{"compound": "K2PdSb2", "space_group": "Cmcm, No. 63", "method": "r²SCAN+rVV10 shifted to the HSE06 gap", "calculated E_onset − E_g [eV]": 0.41, "direct absorption edge (α = 10 μm⁻¹) [eV]": 1.67, "direct absorption coefficient at 589 nm [per μm]": 46, "theoretical maximum power conversion efficiency of a 0.5 μm thick solar cell from direct absorption [%]": 21.4}
{"compound": "Sc3Rh2Ag", "space_group": "P4/mmm", "method": "r2SCAN", "orbital-resolved DOS at E_F for Sc 3d (eV⁻¹ per Sc atom)": 0.48, "orbital-resolved DOS at E_F for Rh 4d (eV⁻¹ per Rh atom)": 0.24, "orbital-resolved DOS at E_F for Ag 4d (eV⁻¹ per Ag atom)": 0.061}
{"compound": "MoCoNiSi6", "space_group": "Imm2, No. 44", "method": "r²SCAN+rVV10", "calculated band gap E_g [eV]": 0.00}
{"compound": "RbIn5S8", "space_group": "C2/m, No. 12", "system": "point defect S_{In}, 4i, frac. coords. 0.21 0 0.84, growth conditions minimizing the defect's E_form", "method": "r²SCAN with HSE06 band edges", "remark": "further charges may be stable", "energy of formation for net charge +1 with the electron chemical potential at the VBM [eV]": -0.01, "energy of formation for net charge 0 with the electron chemical potential at the VBM [eV]": 1.50, "energy of formation for net charge -1 with the electron chemical potential at the VBM [eV]": 2.91}
{"compound": "cubic double perovskite Rb2KBiF6", "method": "r2SCAN", "remark": "has imaginary modes", "largest imaginary phonon frequency [cm^-1]": -95, "highest lattice vibrational frequency [cm^-1]": 483}
{"compound": "ScNiAs", "space_group": "F-43m, No. 216", "system": "-0.5% equibiaxial strain in (001)", "method": "HSE06", "calculated band gap E_g [eV]": 0.70}
{"compound": "P4/nmm ZrSiS (001)/Fm-3m Fe3Al (100) junction", "method": "r²SCAN+rVV10", "interface separation energy [J m⁻²]": 1.89, "shortest interatomic distance across the interface [Å]": 2.24, "work function of ZrSiS minus that of Fe3Al [eV]": 0.84}
{"compound": "RbBi2(SeO3)F5", "space_group": "P2_1/c, No. 14", "method": "r²SCAN shifted to the HSE06 gap with spin–orbit coupling", "principal refractive index at 589 nm (23° from a)": 1.89, "n (E ∥ b, λ = 589 nm)": 1.97, "589 nm refractive index for polarization 25° off the c-axis": 1.98}
{"compound": "InGaTe3", "space_group": "Cc, No. 9", "system": "mobile electrons", "method": "HSE06 with spin–orbit coupling", "peak τ-scaled power factor σS²/τ at 600 K under the constraint abs(S) ≥ 100 μV K⁻¹ [×10¹⁰ W/(m K² s)]": 35}
{"compound": "Pd5Ag", "space_group": "Cmmm, No. 65", "method": "r2SCAN", "bare intraband plasma frequency ħω_p [eV]": 5.51, "lowest of the three principal unscreened plasma energies [eV]": 5.21, "lowest plasmon excitation energy [eV]": 7.47, "negative of the ratio of the real to the imaginary part of the permittivity at 633 nm": 0.73, "solar-weighted absorptance of an optically thick sample [%]": 28, "daylight transmission at 10 nm thickness [%]": 24}
{"compound": "KBaY(BO3)2", "space_group": "R3m", "method": "r2SCAN", "enthalpy of formation [eV atom⁻¹]": -3.05}
{"compound": "AcNpN2I", "space_group": "P2_1/m, No. 11", "method": "r²SCAN+rVV10", "energy separation to the next valence band of the same spin [eV]": 0.00}
{"compound": "yttrium disilicate", "space_group": "Fd-3m, No. 227", "system": "+1% axial strain in the [110] direction", "experimental value": "unstrained Y2Si2O7 (phase not stated): refractive index = 1.744 (at 589 nm, greatest principal value)", "method": "HSE06+BSE", "ground-state direct-exciton binding energy [eV]": 0.802, "refractive index at 589 nm including excitonic effects": 1.996}
{"compound": "YNbP2", "space_group": "R-3m", "system": "on the lattice of YHfP2", "method": "rMS-RPBEl", "density of states within about 0.2 eV of the Fermi energy [states/eV per atom]": 0.404, "mean Fermi speed [10⁵ m/s]": 4.165}
{"compound": "Zn2TeSe", "space_group": "R3m, No. 160", "system": "point defect Se_{Zn}, Wyckoff position 3a (0, 0, 0)", "method": "r²SCAN+rVV10 with HSE06 band edges", "ZPL position for electron capture by a center of charge -1 [eV]": 0.93, "Franck–Condon relaxation energy on electron trapping by the -1 charge state [eV]": 1.30}
{"compound": "PdNbSe", "space_group": "P2_13, No. 198", "method": "rSCAN", "density of states within about 0.4 eV of the Fermi energy [states/eV per atom]": 0.986}